r²SCAN run on LuAgLi₂Cl₆ [P312] finished: energy of formation = -1.95 eV per atom
r²SCAN run on AgPt₇ [Fm3̄m] finished: energy of formation = -0.01 eV per atom
r²SCAN run on BiMg₂Li [Fm3̄m] finished: energy of formation = -0.10 eV per atom
r2SCAN+rVV10 run on VCuRb₂S₄ [Fddd] finished: energy of formation = -1.20 eV per atom
r²SCAN run on Ir₄CaBa₂ [Immm] finished: energy of formation = -0.22 eV per atom
r2SCAN+rVV10 run on RuAgF₇ [P2₁] finished: energy of formation = -1.77 eV per atom
GGA-PBEsol run on Ni₂HfSi₂ [I4/mmm] finished: energy of formation = -0.83 eV per atom
GGA-PBEsol run on CoCaSi [P4/nmm] finished: energy of formation = -0.58 eV per atom
r²SCAN run on LaBaTlI₆ [P312] finished: energy of formation = -1.60 eV per atom
r²SCAN run on BiPrO₃ [Pnma] finished: energy of formation = -2.32 eV per atom
SevenNet-l3i5 (machine-learned potential) run on Co₂Sc₂N₃Cl₃ [P6̄m2] (remark: not the ground state) finished: energy of formation = -0.74 eV per atom
r²SCAN run on As₈P₈Te₄ [P1̄], non-spin-polarized finished: energy of formation = 0.03 eV per atom
r2SCAN+rVV10 run on ScZnKSe₃ [P2₁/m] finished: energy of formation = -1.50 eV per atom
r²SCAN run on NaZn4Bi3 [R-3m] finished: energy of formation = -0.01 eV per atom
r2SCAN+rVV10 run on Tl5S2I [I4/mcm] finished: energy of formation = -0.48 eV per atom
r²SCAN run on CoMnC₃N₃ [P1̄] finished: energy of formation = 0.14 eV per atom